## tetragonal Nd2 O5 S2 Ti2 (space group I4/mmm, #139)
HSE06 hybrid DFT results
remark: 4f levels left out
theoretical electronic band gap: 2.0 eV

## rhombohedral nickel carbide
r2SCAN meta-GGA results
bulk elastic modulus: 216 GPa

## rhombohedral Se2 Te1 (space group R-3m, #166)
HSE06+SOC results
undoped Seebeck coefficient at 300 K: -250 μV K⁻¹
undoped Seebeck coefficient at 600 K: -83 μV K⁻¹
undoped Seebeck coefficient at 900 K: -33 μV K⁻¹

## triclinic C2H12FeN10O6 (space group P-1, #2)
r²SCAN+rVV10 results
absorptive part of the interband relative permittivity at 3 eV: 2.9
absorptive part of the interband relative permittivity at 5 eV: 0.66

## aluminate sodalite Cd4Al6O12S
r2SCAN meta-GGA results
bulk elastic modulus: 108 GPa

## zinc-blende cadmium telluride, Ag_{Cd}-V_{Te} pair
r2SCAN meta-GGA results
association energy (energy released on pairing) for (Ag_{Cd}–V_{Te})^+ from Ag_{Cd}^- + V_{Te}^2+: 0.79 eV
association energy (energy released on pairing) for (Ag_{Cd}–V_{Te})^- from Ag_{Cd}^- + V_{Te}^0: 0.39 eV

## HgCdTeS (space group R3m), electrons
r²SCAN+SOC results
remark: The undoped crystal's own electrons and holes change the coefficient by 10 μV/K or more up to 10¹⁹ per cm³ at 300 K, up to 10¹⁹ at 600 K and up to 10¹⁹ at 900 K, and the second set's often at heavier doping and lower temperature too. Those values hang on the gap, and on giving electrons and holes the same relaxation time. r2SCAN can close a real gap. HSE06 gives these bands a gap of 0.04 eV
thermopower at 900 K for a doping level of 1e+18 cm⁻³: -23 μV K⁻¹
thermopower at 900 K for a doping level of 1e+19 cm⁻³: -50 μV K⁻¹
thermopower at 900 K for a doping level of 1e+20 cm⁻³: -83 μV K⁻¹

## monoclinic Ag1 Ir1 O8 S2 (space group C2/m, #12), V_{Ag}, in the growth limit that most favours this defect
r²SCAN with HSE06 band edges results
remark: further charges may be stable
formation energy in the 0 charge state with the Fermi level at the valence band maximum: 0.19 eV
formation energy in the -1 charge state with the Fermi level at the valence band maximum: 1.09 eV

## Na2TlSbSe4 (space group I-42m)
PET-OMat-S (machine-learned potential) results
lowest optical phonon frequency at Γ (imaginary shown as negative): 17.23 1/cm

## tetragonal Bi1 S4 Sr3 (space group I4/mmm, #139)
r²SCAN+rVV10 results
unscreened plasma frequency: 4.12 eV
root-mean-square Fermi velocity: 12.1 ×10⁵ m/s
bulk resistivity × electron mean free path: 35.0 ×10⁻¹⁶ Ω m²
plasma frequency along the direction where it is lowest: 0.17 eV
maximum plasma frequency: 5.05 eV
ρλ along the most favorable axis: 23.3 ×10⁻¹⁶ Ω m²

## Ba2InO3Br (space group P4/nmm)
r2SCAN meta-GGA results
ΔH_f: -2.5 eV per atom

## monoclinic Au6 Ge2 Sb1 (space group C2/m, #12)
r2SCAN meta-GGA results
modulus of elasticity in shear: 18.2 GPa
modulus of elasticity: 51.5 GPa
Poisson ratio: 0.42
density: 13.4 g/cm^3
B: 103 GPa
A_U: 4.2

## tetragonal Ag5 O4 P1 Te1 (space group P4/nmm, #129)
r²SCAN shifted to the HSE06 gap results
n_o(589 nm): 2.83
refractive index along the c axis at 589 nm: 2.65

## SrCu2 (space group I41/amd)
r2SCAN meta-GGA results
wavelength of the reflectance dip: 650 nm
dip reflectance: 55 %

## NaLiNpSe3 (space group P21/m)
r²SCAN+rVV10 results
Li NQCC (absolute value): 0.038 MHz
highest Li NQR frequency: 0.020 MHz

## monoclinic B1 Br3 P4 S3 (space group P2_1/m, #11)
r²SCAN+rVV10 results
effective mass m_n* for electrons 3° away from the c axis: 1.6 mₑ
effective electron mass in the b direction: 3.4 mₑ
electron mass in a direction 3° away from the perpendicular to the b–c plane: 5.7 mₑ

## fcc erbium dihydride
r2SCAN meta-GGA results
unscreened plasma energy of the conduction electrons: 5.02 eV
lowest plasmon energy: 1.79 eV
interband absorption onset energy: 2.26 eV
energy width of the transparent range above the plasmon: 0.48 eV
solar absorptivity of the opaque material: 46 %
visible light transmittance of a 10 nm film: 83 %

## BaNiTiS3 (space group Cmcm)
r2SCAN meta-GGA results
number of 3p electrons per sulfur atom in filled states: 4.9
band center ε_3p − E_F of occupied S states: -4.40 eV

## PdPtF6 (space group R-3)
r2SCAN meta-GGA results
B/G: 1.94
longitudinal sound velocity v_L: 3.31 km/s
transverse wave speed c_T: 1.83 km/s
average sound speed v_avg: 2.04 km/s
characteristic Debye temperature Θ: 258 K
lower limit of lattice thermal conductivity: 0.70 W m-1 K-1

## tetragonal S1 Te1 Zn2(1 0 2) (space group I-42d, #122)
r2SCAN meta-GGA results
surface energy per unit area: 0.4 J/m²

## orthorhombic Ga2 La1 Ni1 Zn1 (space group Imm2, #44)
r2SCAN meta-GGA results
principal component of the electric field gradient at the lanthanum site: 8.93 ×10²¹ V/m²
lanthanum electric field gradient (EFG) asymmetry parameter: 0.14
La NQCC (absolute value): 44.5 MHz
highest La NQR frequency: 9.51 MHz
principal component of the electric field gradient at the nickel site: 0.69 ×10²¹ V/m²
nickel electric field gradient (EFG) asymmetry parameter: 0.90

## trigonal Al5 As2 Ga1 P4 (space group P3m1, #156), In_{Ga}, site fraction 1/4
r2SCAN meta-GGA results
lattice parameter a: 3.932 Å
cell length c: 19.25 Å
average distance from the impurity site to the 4 nearest atoms: 2.541 Å
atomic volume change ΔΩ/Ω_0: 0.975 %

## inverse Heusler Fe2CoGe
rMS-RPBEl results
DOS within ~0.2 eV of E_F: 0.418 states/eV per atom
average v_F: 4.112 10⁵ m/s
spin polarization near the Fermi level: 38.48 %
maximum spin magnetic moment on a single atom: 2.703 μ_B

## C2/c GdNbO4(22-1) on Fm-3m Na2O(111)
r²SCAN+rVV10 with HSE06 band edges results
remark: 4f levels left out
VBO (GdNbO4 − Na2O): -1.62 eV
CBO (GdNbO4 − Na2O): -0.03 eV